First-principles data

Compound; Space group; Theory; Remark; Result
tetragonal Mn2CdZn; #123; GGA-PBE; doubtful; unit cell volume (4 atoms) 61.62 Å³
trigonal Ir2Co3Ag; #156; GGA-PBEsol; -; "unit cell volume 77.61 Å³; number of formula units Z 1"